Calculated properties

## orthorhombic Ag2CdSiS4 (space group Pmn2_1)
AMSET without the carriers' screening of phonons (r2SCAN's bands fitted to HSE06's, with spin-orbit coupling) results
μn at 600 K from AMSET: 54 cm²/Vs
n-type PF_max at 600 K calculated with AMSET: 3.5 μW/(cm K²)
n-type Seebeck coefficient S (10¹⁹ cm⁻³, 600 K, AMSET): -209 uV/K
maximum n-type thermoelectric figure of merit at 600 K for an assumed κL: 0.18
AMSET-calculated n-type mobility at 600 K along the axis with the second-highest mobility: 56 cm²/Vs
intrinsic electron–polar-phonon scattering rate at 600 K: 120.0 per ps

## MgTe (space group F-43m), temperature: 600, bands: hse06, carriers: electrons, doping: 19
AMSET without the carriers' screening of phonons (r2SCAN's bands fitted to HSE06's, with spin-orbit coupling) results
μn at 600 K from AMSET: 82 cm²/Vs
AMSET-calculated n-type mobility at 600 K along the axis with the second-highest mobility: 82 cm²/Vs
polar optical phonon (POP) fraction of intrinsic electron scattering at 600 K: 96 %
intrinsic electron–polar-phonon scattering rate at 600 K: 100.6 per ps
AMSET carrier mobility at an n-type doping level of 10¹⁹ cm⁻³ and T = 600 K: 59 cm²/Vs
electrical conductivity σ calculated with AMSET for 10¹⁹ cm⁻³ electron doping at 600 K: 95 S/cm

## rhombohedral KYTe2 (space group R-3m)
AMSET without the carriers' screening of phonons (r2SCAN's bands fitted to HSE06's, with spin-orbit coupling) results
μn at 600 K from AMSET: 12 cm²/Vs
n-type PF_max at 600 K calculated with AMSET: 10.8 μW/(cm K²)
n-type Seebeck coefficient S (10¹⁹ cm⁻³, 600 K, AMSET): -423 uV/K
maximum n-type thermoelectric figure of merit at 600 K for an assumed κL: 0.46
AMSET-calculated n-type mobility at 600 K along the axis with the second-highest mobility: 15 cm²/Vs
intrinsic electron–polar-phonon scattering rate at 600 K: 279.6 per ps